- GdMoO6Sr2 (P21/c): r²SCAN+U nearest neighbours (Mo–O) 1.92 Å, nearest neighbours (Gd–O) 2.26 Å, nearest neighbours (Sr–O) 2.52 Å
- WSi gate electrode on a-Al2O3: r²SCAN with HSE06 band edges (remark: a learned potential made the glass; doubtful) hole barrier 4.198 eV
- Ba2BiO6Tc (I4/m): r²SCAN shifted to the HSE06 gap refractive index at long wavelengths 2.55, electronic permittivity 6.50, refractive index at 589 nm 2.77, birefringence at long wavelengths 0.151, birefringence at 589 nm 0.065, onset of direct absorption at 1 per μm 1.45 eV
- amorphous molybdenum-zirconium (71 at.% Mo and 29 at.% Zr): r2SCAN (remark: a learned potential made the glass) density 8.720 g/cm³, mean coordination 12.85, mean bond length 2.987 Å, formation energy 0.214 eV/atom
- ordered In1.5Al0.5O3 (R-3): G0W0 with the Bethe-Salpeter equation (from r²SCAN) (remark: estimated for the indirect exciton, with the direct one at 3.74 eV) calculated optical gap by G0W0 and the Bethe-Salpeter equation 3.58 eV
- CoSn4 (I41/acd): r2SCAN volume 22 Å³ per atom
- non-crystalline tin-germanium-tellurium (5 at.% Sn, 36 at.% Ge and 59 at.% Te): r²SCAN+rVV10 (remark: a learned potential made the glass) density 5.54 g/cm³
- Au5BaLa4 (P4/mmm): r2SCAN shear modulus 19.5 GPa, Young's modulus 53.1 GPa, Poisson ratio 0.36, density 10 g/cm³, hydrostatic bulk modulus 62.6 GPa, universal anisotropy index 0.05
- ordered Ba0.75Sr0.25Cl2 (I4/mmm): r²SCAN+rVV10 energy above hull 22 meV/atom, cohesive energy 4.58 eV/atom, density 3.47 g/cm³
- AlMg3Sr4 (P4/mmm): r2SCAN permittivity at 633 nm (ε1) -4.7, permittivity at 633 nm (ε2) 12
- CN2O2Y2 (P63/mmc), electron transport: r²SCAN + SOC highest power factor over relaxation time (300 K) 6.7 ×10¹⁰ W/(m K² s), highest power factor over relaxation time (600 K) 20 ×10¹⁰ W/(m K² s), highest power factor over relaxation time (900 K) 33 ×10¹⁰ W/(m K² s)
- CoO5Ti2 (Cmcm): PBEsol net magnetic moment 0.0 μB per atom